[spin-polarised G₀W₀@r²SCAN (with r²SCAN+U's spin-orbit coupling added)] rhombohedral TiVO3 in R3c, start: r²SCAN: splitting of the conduction edge between the spins by G0W0 from r2SCAN with spin-orbit coupling = 0.00 eV, margin from the conduction edge up to the lowest empty d level by G0W0 from r2SCAN with spin-orbit coupling = 0.00 eV